Simulation summary

[r2SCAN+rVV10 shifted to the HSE06 gap] C10H14CoN8O2 (C2/m): direct absorption edge (α = 1 μm⁻¹) = 4.96 eV, calculated energy difference ΔE (absorption onset minus band gap) = 0.66 eV, direct contribution to the absorption coefficient at 589 nm = 0.00 per μm, ideal solar cell efficiency for a 0.5 μm thick absorber with direct absorption only = 0.0 %
[r2SCAN+rVV10] Mg2Pt3In (Cmmm): bulk modulus = 157 GPa
[HSE06 hybrid DFT] RbCrSe2 (R-3m), (11-20) surface, 7.6 Å film: CBM depth below vacuum = 3.0 eV
[r2SCAN meta-GGA] ordered Hf0.25Zr0.75P (P3m1): cell volume per atom = 19 Å^3/atom
[r2SCAN meta-GGA] ScNpO4 (Cmmm): Np–O nearest-neighbor distance = 2.05 Å, Sc–O nearest-neighbor distance = 2.07 Å
[r2SCAN with HSE06 band edges] YScO3 (Ibca), scandium self-interstitial (Sc_i): PL band width W(300 K) for hole capture by the +2 state = 0.58 eV
[MACE-MPA-0 (machine-learned potential)] Sr4CdO5 (I4/mmm): lowest q = 0 optical phonon frequency ν_opt (minus sign if imaginary) = -42.61 cm⁻¹
[r2SCAN meta-GGA] PuPt (Cmcm): magnetic moment = 0.0 μ_B/atom [observed: saturation moment per atom = 0.1 μB (CrB type, approximate, magnetization)]